First-principles data

| crystal | symmetry | case | method | remark | result |
|---|---|---|---|---|---|
| orthorhombic WO2 | Pnma | - | r²SCAN+U | - | average QTAIM charge of W 2.35 e; average QTAIM charge of O -1.18 e |
| NiCuZnAl | P4mm | - | DFT-r2SCAN | - | V$_{zz}$ at the Ni nucleus 0.66 ×10²¹ V/m²; EFG asymmetry parameter η at the Ni site 0.00; absolute value of the nuclear quadrupole coupling constant of nickel 2.58 MHz; max. NQR freq. (Ni) 1.29 MHz; V$_{zz}$ at the Cu nucleus -0.81 ×10²¹ V/m²; EFG asymmetry parameter η at the Cu site 0.00 |
| V$_6$IrGa | No. 200 | - | DFT-HSE06 | - | formation energy per atom -0.44 eV/atom |
| Ce3MnGaS7 | P63 | at 300 K | DFT-r2SCAN | - | cubic anharmonic force as a percentage of the harmonic force at classical thermal displacements 18; percentage of the inverse lifetime of heat-carrying phonons due to four-phonon collisions 5; Wigner coherence term as a percentage of total κ$_L$ 13 |
| PdSn$_4$ | No. 125 | - | DFT-r2SCAN | - | lattice parameter along the a axis 6.484 angstrom; c 5.742 angstrom; calculated density 7.996 g/cm3; average nearest-neighbor distance 2.813 angstrom; min. internuclear distance 2.813 angstrom |
| NaV$_2$O$_4$ | No. 59 | - | DFT-r2SCAN | the magnetic order is undecided | largest atom-resolved magnetic moment 1.21 Bohr magnetons; net magnetization 0.42 T; energy of the lowest non-ferromagnetic order relative to the ferromagnetic state 0.0 meV per magnetic atom |
| chalcopyrite ZnSiAs$_2$ | No. 122 | at a temperature of 600 K | DFT-r2SCAN | - | cubic anharmonic force as a percentage of the harmonic force at classical thermal displacements 23; percentage of the inverse lifetime of heat-carrying phonons due to four-phonon collisions 17; Wigner coherence term as a percentage of total κ$_L$ 2 |
| CrSbSe4 | C2/m | - | r²SCAN+rVV10 | - | 1D u$_{rms}$(Cr) at 0 K 0.043 angstrom; 1D u$_{rms}$(Sb) at 0 K 0.037 angstrom; 1D u$_{rms}$(Se) at 0 K 0.042 angstrom |
| Sr4BiI5 | C2/m | Sr vacancy, site 4i at 0.17 0 0.11, in the growth that favours it most | r²SCAN+rVV10 with HSE06 band edges | further charges may be stable | defect formation energy of the -1 charge state for E$_F$ at the valence band edge 2.43 eV; defect formation energy of the -2 charge state for E$_F$ at the valence band edge 3.52 eV |
| CaTe2O5 | P21/c | interstitial O, in the growth that favours it most | r²SCAN with HSE06 band edges | - | defect formation energy of the +1 charge state for E$_F$ at the valence band edge 1.15 eV; defect formation energy of the 0 charge state for E$_F$ at the valence band edge 1.02 eV; defect formation energy of the -2 charge state for E$_F$ at the valence band edge 6.21 eV |
| ZnO | No. 186 | - | r²SCAN + spin-orbit coupling | The undoped crystal's own electrons and holes change the coefficient by 10 μV/K or more up to 10¹⁸ per cm³ at 900 K, and the second set's often at heavier doping and lower temperature too. Those values hang on the gap, and on giving electrons and holes the same relaxation time. r2SCAN usually makes a gap too narrow. HSE06 gives these bands a gap of 2.45 eV | ratio of electrical conductivity to relaxation time at 900 K without doping 0.0071 ×10¹⁸ per Ω m s |
| ZnSnF6 | R-3 | - | DFT-HSE06 | - | theoretical direct gap E$_g$,dir 6.345 eV |